ZnSn(BO3)2 in R-3, No. 148 by r2SCAN+rVV10 → volume 9.6 Å³ per atom
Rb2Yb2SbAs in P4mm by r2SCAN+rVV10 shifted to the HSE06 gap → refractive index at 589 nm (across c) 3.11, refractive index at 589 nm (along c) 2.81
MnF2 in Pa-3 by r2SCAN+U → rms displacement along one axis at 298 K (Mn) 0.095 Å, rms displacement along one axis at 298 K (F) 0.114 Å
ScPdAuZn in F-43m, No. 216, neutral Au_Pd, 32-atom cell by AM05 → density of states within about 0.4 eV of the Fermi level 0.482 states/eV per atom
BaZn3(BO3)2F2 in P-3, (0001) surface, ending in F over Ba, from the bulk band edges by hybrid DFT (HSE06) → surface ionization energy 6.57 eV
GaZrSbO6 in P4_2nm, No. 102 by DFT (r2SCAN) → largest longitudinal e 0.40 C/m², largest longitudinal d 1.8 pC/N, largest shear d 4.1 pC/N, size of hydrostatic d 0.9 pC/N, largest longitudinal g 11.3 mV m/N, largest thickness coupling k2 0.3 %
Nb2CrRu in Fm-3m, No. 225 by DFT (r2SCAN) → bulk modulus 238 GPa
MnFePd2Ni4 in P4/mmm, No. 123, -0.5% biaxial strain in the (001) plane by PET-OMat-S (machine-learned potential) → energy relative to the unstrained cell 0.420 meV/atom, mean in-plane stress, positive in tension -1.093 GPa
GaSi3C3N in Pm, No. 6, (10-1) surface, terminated by Ga over C, from the bulk band edges by DFT (r2SCAN) → surface electron affinity 2.95 eV
Cr(110) on top of TiAl-terminated antiperovskite-structured Ti3AlC(001) by r2SCAN+rVV10 → work of separation 3.33 J/m², work of adhesion (at most twice the metal's surface energy) 3.33 J/m², contact angle 86 degrees, spacing 2.26 Å
C15H8ClFO2 in P-1 by r2SCAN+rVV10 → bulk modulus 13 GPa
HgZn4S5 in I-4, No. 82, neutral Hg_S (next to 4 Zn), 30-atom cell, from the pure elements by DFT (PBEsol) → formation energy 4.47 eV
Cs3Rb2LiSb2 in R-3m, No. 166 by DFT (r2SCAN) (remark: without LO-TO splitting) → highest zone-center phonon frequency 455 cm⁻¹
Rh6In2Sn3B2 in P-62m, No. 189 by DFT (r2SCAN) → formation energy -0.47 eV per atom
AgGa2 in P4/mmm by DFT (r2SCAN) → unscreened plasma energy of free electrons 7.69 eV, least unscreened plasma energy over polarisations 7.08 eV, lowest plasmon 13.74 eV, plasmonic quality −ε1/ε2 at 633 nm 0.48, sunlight absorbed by an opaque piece 26 %, daylight through a 10 nm film 15 %
CuZn2InSe4 in I-42m by HSE06, with r2SCAN's spin-orbit correction → calculated band gap in the cell 1.42 eV